Cd2GaPN4 (space group Pmn21) by DFT (PBEsol) => cell volume V (Z = 2) 195.5 Å³
K3P (space group P63/mmc) by r²SCAN+rVV10 => volume of the unit cell (Z = 2) 274.0 Å³
NdAlO3 (space group I4/mcm) by r2SCAN meta-GGA => unit cell volume (20 atoms) 211.8 Å³
KTlBiF6 (space group P3) by r2SCAN meta-GGA => volume of the conventional unit cell (18 atoms) 272.0 Å³, volume per atom 15.11 Å³
Hf2N2Se (space group Immm) by DFT (PBEsol) => conventional cell volume 171.9 Å³, number of formula units Z 2
Sc$_{2}$C (discandium carbide) (space group R$\bar{3}$m) by PET-OMat-S (machine-learned potential) => unit-cell volume (hexagonal axes, 9 atoms) 160.2 Å³
Mg-Au-Bi compound MgAuBi (space group F$\bar{4}$3m) by r²SCAN+rVV10 => cell volume V (Z = 4) 289.4 Å³
scandium indium yttrium nitride Sc$_{2}$InYN$_{4}$ (space group P2/m) by DFT-LDA => cell volume 96.14 Å³, number of atoms in the cell 8